First-principles data

DFT (r2SCAN) predicts that a film of Ru₂B₃ on 3C-SiC(110) has an energy per unit interface area of 2.48 J/m^2.
DFT (r2SCAN) gives HfC on α-Ga2O3(0001) an energy per unit interface area of -2.45 J/m^2.